HSE06, without spin-orbit coupling predicts that PS2 (P2_1, no. 4) has a computed bandgap of the PV cell absorber of 2.37 eV.